DFT results

WP (space group P63mc) by r2SCAN meta-GGA → cell volume 65.05 Å³, number of atoms in the cell 4
Cu2MnZn (space group Fm-3m) by r2SCAN meta-GGA → cell volume V (Z = 4) 204.2 Å³, volume per atom 12.76 Å³
Ag7Au2In2 (space group C2/m) by r2SCAN meta-GGA → unit cell volume 417.6 Å³, number of formula units Z 2
Al2N3Sc (space group Cm) by PET-MAD-S 1.6 (machine-learned potential) → conventional cell volume 278.5 Å³, number of formula units Z 4, volume per atom 11.60 Å³
AgAs2AuBa2 (space group P-6m2) by PET-OMat-S (machine-learned potential) → volume of the conventional unit cell 170.7 Å³, number of atoms in the cell 6
C4Cs4PdPt (space group P-3m1) by PET-OMat-S (machine-learned potential) → unit cell volume 301.9 Å³, number of atoms in the cell 10
BiO6Ra2Y (space group C2/m) by PET-MAD-S 1.6 (machine-learned potential) → unit cell volume 332.0 Å³, number of atoms in the cell 20
Al8YZr3 (space group P3m1) by AM05 → unit-cell volume (12 atoms) 215.0 Å³
Li2S3U (space group C2/m) by SevenNet-0 (machine-learned potential) → cell volume V (Z = 4) 468.7 Å³
Cr (space group Im-3m) by DFT (PBE) → unit cell volume 23.10 Å³, number of atoms in the cell 2
Cd5S2Se3 (space group Cm) by DFT (PBEsol) → conventional cell volume 536.1 Å³, number of formula units Z 2
AgAu2Bi2FrK2 (space group C2/m) by r2SCAN meta-GGA → cell volume V (Z = 2) 543.8 Å³
CaO4Sb2 (space group P2_1/m) by r2SCAN meta-GGA → conventional cell volume (Z = 2) 240.1 Å³
B4GeSe4 (space group I-4) by r2SCAN+rVV10 → cell volume V 279.9 Å³, number of formula units Z 2, volume per atom 15.55 Å³
rock-salt GaN (space group Fm-3m) by WC → volume of the conventional unit cell (Z = 4) 75.62 Å³
CsIrO4Rb2 (space group I-4m2) by HSE06 hybrid DFT → conventional cell volume (Z = 2) 343.7 Å³, volume per atom 21.48 Å³